Computed values

According to r2SCAN+U, orthorhombic LiMoF₄ in Cmmm has a calculated smallest direct gap of 4.18 eV. At the DFT-HSE06 level, rhombohedral CeThO₄ in R3̄m shows a calculated smallest direct gap of 2.99 eV. At the DFT-HSE06 level, K2PdO2 in Immm shows a calculated smallest direct gap of 3.52 eV. At the DFT-HSE06 level, Ta3O7F in Cmm2 shows a calculated smallest direct gap of 4.63 eV.